DFT results

Q: What does DFT-HSE06 give for Ni2In-type F$_2$Sr (P6$_3$/mmc)?
A: The calculated minimum vertical gap between the valence and conduction bands is 8.29 eV.

Task: estimate the DFT-HSE06 result for BaAg2TiS4 (I-42m).
Answer: calculated minimum vertical gap between the valence and conduction bands 1.45 eV

Q: What does DFT-HSE06 give for KCuSe (P4/nmm)?
A: The calculated minimum vertical gap between the valence and conduction bands is 1.43 eV.

Task: estimate the r2SCAN+rVV10 result for CaSe$_2$Sn (R$\bar{3}$m).
Answer: calculated minimum vertical gap between the valence and conduction bands 1.21 eV

Q: What does DFT-HSE06 give for AgAsF$_4$O (I$\bar{4}$)?
A: The calculated minimum vertical gap between the valence and conduction bands is 3.84 eV.

Q: What does DFT-HSE06 give for 1T-Lu2CCl2 (P-3m1)?
A: The calculated minimum vertical gap between the valence and conduction bands is 1.82 eV.

Q: What does HSEsol give for La$_3$SbSe$_3$ (P222$_1$)?
A: The calculated minimum vertical gap between the valence and conduction bands is 0.41 eV, the calculated E$_g$ (with SOC) is 0.21 eV, the mass density is 6.76 g cm⁻³ and the E$_{compound}$ − E$_{competing}$ phases is -4 meV atom⁻¹.

Task: estimate the DFT-HSE06 result for BaCdO$_2$ (Pnma).
Answer: calculated minimum vertical gap between the valence and conduction bands 2.45 eV, mass density 6.92 g cm⁻³ and E$_{compound}$ − E$_{competing}$ phases -26 meV atom⁻¹

Q: What does DFT-r2SCAN give for CrKTe (P4/nmm)?
A: The calculated minimum vertical gap between the valence and conduction bands is 0.43 eV.

Task: estimate the DFT-HSE06 result for Fr2CsTe2 (R-3m).
Answer: calculated minimum vertical gap between the valence and conduction bands 2.05 eV

Q: What does r2SCAN+rVV10 give for AgCs$_2$F$_3$ (Immm)?
A: The calculated minimum vertical gap between the valence and conduction bands is 3.07 eV.

Q: What does DFT-HSE06 give for NaO$_3$RbTi (C2/c)?
A: The calculated minimum vertical gap between the valence and conduction bands is 5.40 eV.